First-principles data

formula & space group & case & expt. & method & remark & result \\
\hline
PtIr2Mg8 & Immm & - & - & r²SCAN & - & electrons per atom (filled shells, Ir 5d) 8.8; band centre from the Fermi level (filled shells, Ir 5d) -2.27 eV; electrons per atom (filled shells, Pt 5d) 9.5; band centre from the Fermi level (filled shells, Pt 5d) -3.42 eV \\
MgScGe2 & P4/mmm & - & - & r²SCAN & - & electrons per atom (filled shells, Sc 3d) 2.1; band centre from the Fermi level (filled shells, Sc 3d) -2.32 eV; electrons per atom (filled shells, Ge 4s) 1.6; band centre from the Fermi level (filled shells, Ge 4s) -8.62 eV; electrons per atom (filled shells, Ge 4p) 3.2; band centre from the Fermi level (filled shells, Ge 4p) -3.17 eV \\
NbTa3Li4O12 & R3 & - & - & r²SCAN & - & highest mode slope 3.1 cm-1/GPa; highest mode Gruneisen parameter 0.44; least Gruneisen parameter of modes from 50 cm-1 0.35; bulk modulus 128 GPa \\
W2C & R-3m & - & W2C (L'3 type, hexagonal, P63/mmc): resistivity 80 μΩ cm; W2C (phase not stated): resistivity 80 μΩ cm (approximate) & r²SCAN & - & lowest optical phonon at the zone centre (negative if imaginary) 110.1 cm⁻¹; resistivity from phonons at 300 K (in the basal plane) 12.69 μΩ cm; resistivity from phonons at 300 K (along c) 18.34 μΩ cm; electron-phonon coupling constant λ 0.536; electrons' mean free path at 300 K 6.318 nm \\
GaZnBa2AsO3 & P21/c & - & - & r²SCAN & - & density 6.02 g/cm³; energy above competing phases 1 meV/atom; cohesive energy 4.51 eV/atom \\
ordered inverse spinel TiMg2O4 & - & Al(Ti) & - & r²SCAN with HSE06 band edges & - & emission width at 300 K (electron capture at charge 0) 0.78 eV \\
P-6m2 WN(0001) on Fdd2 Ag2O3(010) & - & - & - & r²SCAN+rVV10 with HSE06 band edges & this method failed a lab check: a barrier's change between two metals on one substrate & electron barrier 0.37 eV; hole barrier 1.33 eV \\
Fm-3m Al(111)/Pnma PdGe(011) & - & - & - & r²SCAN+rVV10 & - & work of separation 1.80 J/m²; shortest distance across 2.45 Å; contact potential -0.564 eV \\
Rh2TaLaSb2 & Pmn21 & - & - & r²SCAN shifted to the HSE06 gap & - & calculated onset above band gap 0.33 eV; onset of direct absorption at 10 per μm 1.65 eV; direct absorption at 589 nm 30 per μm; efficiency of an ideal solar cell 0.5 μm thick by direct absorption 21.9 % \\
B5AlN4Sb2 & R3 & - & - & mTASK & doubtful: the gap is so narrow that the bands may be crossed or inverted & calculated band gap 0.1 eV \\
maricite-type AgMgVO₄ & - & substitutional Tb impurity at the Ag site, chemical potential limit: equilibrium with host decomposition phases & - & r²SCAN with HSE06 band edges & further charges may be stable & formation energy with Fermi level at valence band top (charge +2) -1.10 eV; formation energy with Fermi level at valence band top (charge +1) 1.41 eV; formation energy with Fermi level at valence band top (charge 0) 4.20 eV \\
Al2Zn2Au4Sr3 & P-3m1 & - & - & r²SCAN & - & resistivity times mean free path along worst axis 27.1 ×10⁻¹⁶ Ω m² \\
Ca3AlN3 & P21/c & - & - & derived from r²SCAN and from diffusion Monte Carlo on cohesion (with LDA's fixed nodes) & - & cohesive energy per volume by diffusion Monte Carlo 0.312 eV/Å³ \\
MnCu2Rb3Br8 & P-3m1 & - & - & r²SCAN+U+rVV10 & - & field gradient Vzz (Cu) -5.28 ×10²¹ V/m²; field gradient's asymmetry (Cu) 0.00; quadrupole coupling size (Cu) 28.1 MHz; highest NQR line (Cu) 14.1 MHz; field gradient Vzz (Mn) -0.68 ×10²¹ V/m²; field gradient's asymmetry (Mn) 0.00 \\
CuAg2Br6 & P21/c & - & - & r²SCAN+U+rVV10 & - & volume 27 Å³ per atom \\
Al3Cu2FeZr2Hf & Amm2 & (011) surface plane, Cu-terminated, with Zr beneath & - & r²SCAN & - & work function 3.9 eV \\